{"formula": "KNaNdTaO5", "sg": "P4/nmm", "xc": "DFT (r2SCAN)", "cv at 298 K [J/g·K]": 0.389}
{"formula": "Hf3O3N2", "sg": "Cmcm", "xc": "DFT (r2SCAN)", "cv at 298 K [J/g·K]": 0.245}
{"formula": "CaY2Se4", "sg": "Imma", "xc": "r²SCAN+rVV10", "cv at 298 K [J/g·K]": 0.313}
{"formula": "Na2MoO3(SeO3)", "sg": "P213", "xc": "DFT (r2SCAN)", "cv at 298 K [J/g·K]": 0.604}
{"formula": "Sr2ScGaSe5", "sg": "Cmc21", "xc": "r²SCAN+rVV10", "cv at 298 K [J/g·K]": 0.313}
{"formula": "MgP2O6", "sg": "C2/c", "xc": "DFT (r2SCAN)", "cv at 298 K [J/g·K]": 0.762}
{"formula": "Ba2SrSb2", "sg": "P-3m1", "xc": "r²SCAN+rVV10", "cv at 298 K [J/g·K]": 0.203}
{"formula": "CsMn2V2O7Cl", "sg": "Pma2", "xc": "r²SCAN+U", "cv at 298 K [J/g·K]": 0.516}
{"formula": "enargite-type Cu3PS4", "xc": "DFT (r2SCAN)", "cv at 298 K [J/g·K]": 0.504}
{"formula": "X2-Y2SiO5", "xc": "DFT (r2SCAN)", "cv at 298 K [J/g·K]": 0.502}
{"formula": "dolomite-type CaSn(BO3)2", "xc": "DFT (r2SCAN)", "cv at 298 K [J/g·K]": 0.567}
{"formula": "Sr5Bi2Te2S6", "sg": "P-3m1", "xc": "r²SCAN+rVV10", "cv at 298 K [J/g·K]": 0.274}
{"formula": "ordered FrBr0.75Cl0.25", "sg": "Pm-3m", "xc": "r²SCAN+rVV10", "cv at 298 K [J/g·K]": 0.170}
{"formula": "Hg3(BO3)2", "sg": "R-3c", "xc": "r²SCAN+rVV10", "cv at 298 K [J/g·K]": 0.260}
{"formula": "alpha-ZnCl2", "xc": "r²SCAN+rVV10", "cv at 298 K [J/g·K]": 0.509}
{"formula": "corundum-type Ga2O3", "xc": "DFT (r2SCAN)", "cv at 298 K [J/g·K]": 0.491}
{"formula": "francisite-type YCu3O2(SeO3)2Cl", "xc": "DFT (r2SCAN)", "cv at 298 K [J/g·K]": 0.487}
{"formula": "luzonite-type In0.25Ga0.75N", "xc": "DFT (r2SCAN)", "cv at 298 K [J/g·K]": 0.380}
{"formula": "TiCoBi", "sg": "F-43m", "xc": "DFT (r2SCAN)", "cv at 298 K [J/g·K]": 0.220}
{"formula": "Ba2La3Si3O12F", "sg": "P63/m", "xc": "DFT (r2SCAN)", "cv at 298 K [J/g·K]": 0.396}
{"formula": "ZnBeTe2", "sg": "Cm", "xc": "r²SCAN+rVV10", "cv at 298 K [J/g·K]": 0.272}
{"formula": "K5Li2EuF10", "sg": "Pnma", "xc": "DFT (r2SCAN)", "cv at 298 K [J/g·K]": 0.719}
{"formula": "ordered Hf0.25Zr0.75O2", "sg": "P1", "xc": "DFT (r2SCAN)", "cv at 298 K [J/g·K]": 0.389}
{"formula": "Ho(OH)2Cl", "sg": "P21/m", "xc": "r²SCAN+rVV10", "cv at 298 K [J/g·K]": 0.422}
{"formula": "Sr2TiO(PO4)2", "sg": "Cc", "xc": "DFT (r2SCAN)", "cv at 298 K [J/g·K]": 0.559}
{"formula": "C2H8Br3CuNO", "sg": "P-1", "xc": "r²SCAN+rVV10", "cv at 298 K [J/g·K]": 0.524}
{"formula": "CuCdGaS3", "sg": "Cm", "xc": "DFT (r2SCAN)", "cv at 298 K [J/g·K]": 0.398}